Computed values

Task: estimate the r2SCAN result for CaNiCu in Imma, #74.
Answer: g(EF) 0.33 per eV per atom

Q: What does r2SCAN give for ordered YAs0.75P0.25 in Cmmm, #65?
A: The lightness (L*) is 66, the a* value is 1, the b* value is 1 and the C* is 2.

Q: What does r2SCAN with HSE06's shift give for a-Ge0.44Se0.26Te0.19In0.11 (remark: a learned potential made the glass; this method failed a lab check: Tauc gap, between like materials)?
A: The calculated optical band gap Eg from the Tauc plot is 0.328 eV.

Task: estimate the r2SCAN + spin-orbit coupling result for electrons in AgScV2O7 in C2.
Answer: Seebeck coefficient (1e+18 cm⁻³ doping, 900 K) -826 uV/K, Seebeck coefficient (1e+19 cm⁻³ doping, 900 K) -628 uV/K, Seebeck coefficient (1e+20 cm⁻³ doping, 900 K) -430 uV/K and Seebeck coefficient (1e+21 cm⁻³ doping, 900 K) -233 uV/K

Task: estimate the r2SCAN+rVV10 result for Cs2HgTl2Te2 in C2/m, #12.
Answer: hole band mass in a direction inclined at 7° to [100] 0.19 m0, hole effective mass along b 1.2 m0 and hole eff. mass (7° from ab-plane normal) 3.6 m0

Task: estimate the r2SCAN+rVV10 result for Ca2Mg2Bi3 in C2/m.
Answer: mean Bader charge on calcium atoms 1.41 e, mean Bader charge on magnesium atoms 1.51 e and mean Bader charge on bismuth atoms -1.94 e

Q: What does r2SCAN+rVV10 give for the (101) surface of C3H4KN3OS3 in P-1, #2 (KH-terminated, with 2 O, S, H and KC6H6N5S2 beneath)?
A: The specific surface energy is 0.2 J/m².

Q: What does r2SCAN give for VNi6Pd in P4/mmm, #123?
A: The mean atomic spin moment of vanadium including its induced spin density is 1.18 μ_B.

Task: estimate the r2SCAN+rVV10 result for Fd-3m Ge (110)/P63mc InN (11-20), fit 4.
Answer: W_sep 1.63 J/m², shortest distance across the interface 1.95 Å and interfacial dipole shift 0.0386 eV

Task: estimate the r2SCAN result for LaRuPtGa2 in P4/nmm, #129.
Answer: interband imaginary permittivity ε″ at 0.5 eV 45, interband imaginary permittivity ε″ at 0.75 eV 37, interband imaginary permittivity ε″ at 1 eV 38, interband imaginary permittivity ε″ at 1.25 eV 35, interband imaginary permittivity ε″ at 1.5 eV 33 and interband imaginary permittivity ε″ at 2 eV 20

Q: What does r2SCAN give for HfOs on an a-ZrO2 substrate (remark: a learned potential made the glass; this method failed a lab check: effective work function on HfO₂)?
A: The effective work function is 3.76 eV.

Q: What does r2SCAN+rVV10 shifted to the HSE06 gap give for Ag2IF·H2O in P21?
A: The calculated absorption onset relative to the band gap is 0.08 eV, the direct-transition absorption onset at α = 10 × 10⁴ cm⁻¹ is 3.35 eV, the absorption coefficient at 589 nm from direct transitions is 0.00 per μm and the limiting efficiency of a 0.5-micrometre-thick solar cell based on the direct absorption spectrum is 14.7 %.

Task: estimate the HSE06 result for Sn3Te2S2 in C2/m, #12.
Answer: calculated band gap Eg 0.0 eV

Task: estimate the PBEsol result for Cu2SnSSe2 in Cmc21, #36.
Answer: lowest q = 0 optical phonon frequency ν_opt (minus sign if imaginary) 41.31 cm^-1

Q: What does r2SCAN+rVV10 with HSE06 band edges give for monolayer PbI2 on Au(110) (remark: this method failed a lab check: a barrier's change between two contacts, against spectra)?
A: The Schottky barrier height for holes is 2.379 eV.

Q: What does r2SCAN give for KNa2POS3 in Cm (+3% biaxial strain in the (001) plane)?
A: The volume per atom is 22 Å³/atom.

Q: What does r2SCAN+rVV10 give for Fd-3m MgSc2S4 (110)/F-43m AlSb (110)?
A: The W_sep is 0.744 J/m², the shortest distance across the interface is 2.27 Å and the interfacial dipole shift is -0.717 eV.

Task: estimate the r2SCAN+D3(BJ) result for ordered V5In0.5Ga0.5 in C2/m, #12.
Answer: ΔEf -0.1 eV per atom

Q: What does MACE-MPA-0 (machine-learned potential) give for Nb5IrGa2 in I4/mmm, #139 (remark: without LO-TO splitting)?
A: The highest Γ-point phonon frequency is 224 cm^-1.

Task: estimate the r2SCAN result for the (100) surface of YOF in Pnma, #62 (O-terminated, with Y beneath).
Answer: calculated surface gap 4.41 eV

Task: estimate the r2SCAN+rVV10 with HSE06 band edges result for a Fm-3m KCl (100)/F-43m HfPdSn (100) stack.
Answer: valence band step from HfPdSn to KCl -5.24 eV and conduction band step from HfPdSn to KCl 0.776 eV

Q: What does r2SCAN+rVV10 give for Ba6Sb3As in P21/c?
A: The mean Bader charge on barium atoms is 1.27 e, the mean Bader charge on antimony atoms is -1.91 e and the mean Bader charge on arsenic atoms is -1.92 e.

Task: estimate the r2SCAN+rVV10 result for Na2PbGeBr6 in R3, #146.
Answer: principal EFG component Vzz at the Pb site 0.94 ×10²¹ V/m², EFG asymmetry parameter η at the Pb site 0.00, principal EFG component Vzz at the Ge site -0.15 ×10²¹ V/m², EFG asymmetry parameter η at the Ge site 0.00, Ge NQCC (absolute value) 0.713 MHz and position of the highest-frequency peak in the germanium NQR spectrum 0.119 MHz

Q: What does r2SCAN+rVV10 give for Pm-3m TiRu (110)/R-3c LaAlO3 (11-20)?
A: The shortest distance across the interface is 1.89 Å and the interfacial dipole shift is 1.10 eV.